DFT results

| formula | symmetry | theory | remark | result |
|---|---|---|---|---|
| Mo3P | I-42m | r²SCAN | - | magnetic moment 0.00 μB per formula unit |
| orthorhombic K2NaLaP2 | Ibam | r²SCAN | - | net moment per formula unit 0.00 μB |
| Sc3RhCo2 | P4/mmm | HSE | - | magnetic moment 0.48 μB/formula unit |
| monoclinic CsLiGaF5 | C2/c | r2SCAN+rVV10 | - | total spin moment per formula unit 0.00 μB |
| cubic silver copper sulfide | P213 | r²SCAN | - | magnetic moment per formula unit 0.00 μB |
| rhombohedral Sr4VO6 | R-3c | r²SCAN | - | net moment per formula unit 0.00 μB |
| monoclinic Cr2Rh3Pt4 | C2/m | MGGAC | not the ground state; doubtful | net moment per formula unit 3.81 μB |
| tetragonal Sr2NiSO6 | I4/m | r²SCAN | another spin order may be lower | total spin moment 2.0 μB/formula unit |